Ni<sub>6</sub>Be<sub>5</sub>B (nickel beryllium boride) (Cmmm); DFT (r2SCAN); bandwidth of hyperbolic dispersion 0.00 eV; average interband contribution to Im(ε) in the 800–2500 nm range 21
Ba2Pd4In3Ga (P-4m2); DFT (r2SCAN); Ba 5p PDOS per atom integrated over occupied states 5.9; normalized first moment of the occupied Ba 5p projected density of states about E<sub>F</sub> -13.61 eV; Pd 4d PDOS per atom integrated over occupied states 9.4; normalized first moment of the occupied Pd 4d projected density of states about E<sub>F</sub> -2.96 eV; In 5s PDOS per atom integrated over occupied states 1.4; normalized first moment of the occupied In 5s projected density of states about E<sub>F</sub> -5.54 eV